Compound & Symmetry & Method & Result \\
\hline
L12 Fe3Pd & Pm-3m & vdW-DF-cx & unit-cell volume (4 atoms) 49.61 Å³ \\
HfZr2CN2 & Immm & PBE & unit-cell volume (12 atoms) 147.6 Å³ \\
maslovite (PtBiTe) & - & PBE & unit-cell volume (Z = 4) 309.9 Å³ \\
Sn5S2Se3 & C2/m & PBEsol & unit-cell volume 504.3 Å³; number of formula units Z 2 \\
Na4Hf3Ti9N16 & Pm & r2SCAN & unit-cell volume (32 atoms) 348.2 Å³ \\
Cr5Ga11Al2 & Amm2 & PBE & unit-cell volume (36 atoms) 532.8 Å³ \\
GeSi4C5 & Imm2 & GFN1-xTB (tight binding) & unit-cell volume 229.2 Å³; number of formula units Z 2 \\
PbLaYO2 & C2/m & r2SCAN+rVV10 & unit-cell volume (20 atoms) 437.2 Å³ \\